Crystal, Space group, System, Method, Remark, Formation energy (EF = Eg/2) [eV]
orthorhombic ordered Mg0.5Cd0.5Te, "Pmc21, no. 26", "Mg vacancy, in the growth that favours it most", r2SCAN+rVV10 with HSE06 band edges, further charges may be stable, 1.30
Ag2PO3F, C2/c, "interstitial Ag, in the growth that favours it most", r2SCAN with HSE06 band edges, further charges may be stable, 0.99
orthorhombic Sc(TeO3)F, "Pnna, no. 52", "F vacancy, in the growth that favours it most", r2SCAN with HSE06 band edges, further charges may be stable, 2.04
tetragonal BeCN2, "I-42d, no. 122", "N vacancy, in equilibrium with the phases into which the crystal would decompose", r2SCAN with HSE06 band edges, further charges may be stable, 2.68
tetragonal BeZnSi2P4, "I-4, no. 82", "Ce-for-Zn substitution, in the growth that favours it most", r2SCAN with HSE06 band edges, -, 3.15
orthorhombic MgHg2S3, "Imm2, no. 44", "Al-for-Mg substitution, in the growth that favours it most", r2SCAN+rVV10 with HSE06 band edges, -, -0.54
Sn3O4, P21/c, "Cl on O's site, site 4e at 0.23 0.68 0.5, in the growth that favours it most", r2SCAN+rVV10 with HSE06 band edges, -, 1.23
tetragonal ordered ZnTe0.5Se0.5, "I-42d, no. 122", "Se on the Zn site, in the growth that favours it most", r2SCAN+rVV10 with HSE06 band edges, -, 2.38
tetragonal AgCuHgSiS4, "I-4, no. 82", "La-for-Hg substitution, in the growth that favours it most", r2SCAN with HSE06 band edges, -, 1.07
Pb2(BO3)Br, P321, "Be on B's site, in the growth that favours it most", r2SCAN with HSE06 band edges, further charges may be stable, 0.35
tetragonal yttrium niobate, -, "native O interstitial, in the growth that favours it most", r2SCAN with HSE06 band edges, -, 2.29
3R-MoSeS, R3m, "Se vacancy, in the growth that favours it most", r2SCAN+rVV10 with HSE06 band edges, -, 1.56
tetragonal Ag2CdSiSe4, "I-42m, no. 121", "Se on the Si site, in the growth that favours it most", r2SCAN+rVV10 with HSE06 band edges, further charges may be stable, 1.48
tetragonal silica (SiO2), "I-42d, no. 122", "P-for-Si substitution, in the growth that favours it most", r2SCAN with HSE06 band edges, further charges may be stable, 0.26
4H-zinc sulfide, "P63mc, no. 186", "interstitial H atom, in the growth that favours it most", r2SCAN with HSE06 band edges, -, 2.08
rhombohedral Sc6TeO12, "R-3, no. 148", "native O interstitial, in the growth that favours it most", r2SCAN with HSE06 band edges, -, 2.45
delta-uranium trioxide, -, "native O interstitial, in equilibrium with the phases into which the crystal would decompose", r2SCAN with HSE06 band edges, "The perfect crystal gains by a distortion that a defect or a carrier set off in another calculation, so it is probably unstable at 0 K, and these numbers are for the undistorted form", 1.48
M'-type lutetium tantalate, -, "Ti-for-Ta substitution, in the growth that favours it most", r2SCAN with HSE06 band edges, -, -0.17
orthorhombic Cu2CdSnSe2S2, "Fmm2, no. 42", "S on the Se site, in the growth that favours it most", r2SCAN with HSE06 band edges, -, 0.02
tetragonal ordered Cd0.5Zn0.5Se, "P-4m2, no. 115", "Ni-for-Zn substitution, in the growth that favours it most", r2SCAN+rVV10 with HSE06 band edges, -, 0.53
orthorhombic palladium iodate (Pd(IO3)2), "Pbca, no. 61", "native Pd interstitial, in equilibrium with the phases into which the crystal would decompose", r2SCAN+rVV10 with HSE06 band edges, -, 2.73
cubic ordered Ga0.75Al0.25N, "P-43m, no. 215", "Mg-for-Al substitution, in the growth that favours it most", r2SCAN with HSE06 band edges, further charges may be stable, 1.02
tetragonal ordered Mg0.5Cd0.5SiP2, "I-4, no. 82", "Mg on the Cd site, in the growth that favours it most", r2SCAN with HSE06 band edges, -, -0.04
MgCd2Te3, Cc, "Mg vacancy, in the growth that favours it most", r2SCAN+rVV10 with HSE06 band edges, further charges may be stable, 1.24
trigonal YAlTeO6, "P-31c, no. 163", "Cr-for-Te substitution, in the growth that favours it most", r2SCAN with HSE06 band edges, further charges may be stable, 1.95
2H-tin disulfide, "P-3m1, no. 164", "Fe-for-Sn substitution, in the growth that favours it most", r2SCAN+rVV10 with HSE06 band edges, further charges may be stable, 1.22
triclinic ordered AgCd0.5Zn1.5GaS4, "P1, no. 1", "Zn vacancy, site 1a at 0.49 0.83 0.76, in the growth that favours it most", r2SCAN with HSE06 band edges, further charges may be stable, 1.10
Ga2SbSe4, P4/nnc, "N on Se's site, in the growth that favours it most", r2SCAN+rVV10 with HSE06 band edges, -, 1.87
tetragonal strontium lanthanum gallate (SrLaGaO4), "I4mm, no. 107", "Pr-for-La substitution, in the growth that favours it most", r2SCAN with HSE06 band edges, further charges may be stable, -0.07
triclinic C15H13ClN2O2S, "P-1, no. 2", "F-for-O substitution, site 2i at 0.43 0.43 0.11, in equilibrium with the phases into which the crystal would decompose", r2SCAN+rVV10 with HSE06 band edges, -, 2.13
YSc3O6, P21/m, "Sc on Y's site, in the growth that favours it most", r2SCAN with HSE06 band edges, further charges may be stable, 0.60
monoclinic GaAl2N3, "Cm, no. 8", "Ga vacancy, site 2a at 0.33 0 0.66, in the growth that favours it most", r2SCAN with HSE06 band edges, -, 6.74